{"compound": "Au₂Fe₃MnC₂", "space_group": "Pm", "method": "LDA", "remark": "doubtful: it includes the strain energy of another functional's geometry", "mixing energy relative to Mn₂AuC and Fe₂AuC in the R-3m structure [meV per atom]": -5.785}